Calculated properties

compound	symmetry	theory	volume of the conventional unit cell (hexagonal axes, Z = 3) [Å³]	volume per atom [Å³]
BaCa2Ga2Al2	R-3m, #166	r²SCAN	571.6	27.22